Calculated properties

Task: estimate the HISS+SOC result for VW (space group Fd-3m, No. 227).
Answer: lowest optical phonon at the zone centre (negative if imaginary) 192.7 cm⁻¹

Q: What does r²SCAN+rVV10 give for Cd2SnGeP4 (space group I-4)?
A: The elongation of the equilibrium shape is 1, the flatness of the equilibrium shape is 1.01, the share of the equilibrium shape on its main form of face is 26 %, the mean surface energy of the equilibrium shape is 0.88 J/m², the formation energy of a 5 nm particle is 0.005 eV per atom and the sphericity of the equilibrium shape is 0.96.

Q: What does DFT-r2SCAN give for Ni12ZnIn3 (space group P4/mmm, No. 123)?
A: The states at the Fermi level per eV per atom of its element (Ni 3d) is 0.68, the states at the Fermi level per eV per atom of its element (Zn 3d) is 0.019, the states at the Fermi level per eV per atom of its element (In 5s) is 0.11 and the states at the Fermi level per eV per atom of its element (In 5p) is 0.15.

Task: estimate the DFT-PBEsol result for a Pt4Cu3Al3(11-20) slab (space group P3m1, No. 156) (8.3 Å film).
Answer: work function 4.75 eV

Task: estimate the DFT-r2SCAN result for a BaSr2SiO5(101) slab (space group I4/mcm, No. 140) (remark: may be polar).
Answer: surface energy 1.36 J/m²

Q: What does HSE06 + SOC give for the interface of CdMgTe (Cd content 37.5%) with cadmium telluride (substrate: CdTe(110))?
A: The electron barrier from the first layer into the second is -0.538 eV, the hole barrier from the first layer into the second is -0.400 eV, the calculated first layer's gap is 2.204 eV and the calculated second layer's gap is 1.266 eV.

Q: What does DFT-r2SCAN give for KPdF6 (space group R-3m, No. 166)?
A: The interband ε2 (3 eV) is 0.50 and the interband ε2 (5 eV) is 3.5.

Task: estimate the DFT-r2SCAN result for a random alloy of Ga0.938Cu0.062N (space group P63mc).
Answer: mixing energy 27.6 meV/atom, interaction parameter 0.941 eV per shared site, net spin moment 0.06 μB/atom, density 6.09 g/cm³ and volume above Vegard's law 0.4 %

Task: estimate the DFT-r2SCAN result for Ca2Pd7Al12 (space group P-6, No. 174).
Answer: elastic constant (C11) 147 GPa, elastic constant (C12) 100 GPa, elastic constant (C13) 80.3 GPa, elastic constant (C33) 192 GPa and elastic constant (C44) 46.1 GPa

Task: estimate the DFT-r2SCAN result for BaZn2GaSi (space group I4mm, No. 107).
Answer: absorption of a small sphere in water (400 to 700 nm) 12 μm²/μm³ and absorption of a small sphere in water (700 to 1350 nm) 7.4 μm²/μm³

Task: estimate the DFT-r2SCAN result for NiTeSe2 (space group R-3m).
Answer: states at the Fermi level per eV per atom of its element (Ni 3d) 0.40, states at the Fermi level per eV per atom of its element (Te 5s) 0.026, states at the Fermi level per eV per atom of its element (Te 5p) 0.90 and states at the Fermi level per eV per atom of its element (Se 4p) 0.34

Task: estimate the r²SCAN+rVV10 result for Zn3MnCr8Te16 (space group R3m, No. 160).
Answer: nearest neighbours (Zn–Te) 2.64 Å, nearest neighbours (Mn–Te) 2.67 Å and nearest neighbours (Cr–Te) 2.74 Å